Calculated properties

* HgS2SeZn2 (Imm2, no. 44): GGA-PBEsol average electron effective mass 0.08 m_e
* Lu2O5Sr3Te (P4/mmm, no. 123): r²SCAN average electron effective mass 0.41 m_e
* Ge2TiCl7F (Cm): r2SCAN+rVV10 (remark: doubtful) average electron effective mass 1.82 m_e
* Ge3H3O6Sc (R3m, no. 160): SCAN average electron effective mass 0.87 m_e
* In2S2Se (R-3m, no. 166): DFT-LDA average electron effective mass 0.21 m_e
* AcNaS2 (R-3m, no. 166): r2SCAN+rVV10, without spin-orbit coupling, over all directions average electron effective mass 0.58 m_e
* K6Be8O11 (P-1): r²SCAN average electron effective mass 0.57 m_e
* SrYBS4 (P21/m): r²SCAN average electron effective mass 0.75 m_e
* AlCr3Mn2S8 (R-3m, no. 166): r²SCAN average electron effective mass 2.00 m_e
* FMnO (P41212, no. 92): r2SCAN+U average electron effective mass 1.40 m_e
* Sr4CoO6 (R-3c): r2SCAN+U average electron effective mass 3.60 m_e
* K2Na3O10P3 (C2/c, no. 15): r²SCAN average electron effective mass 0.57 m_e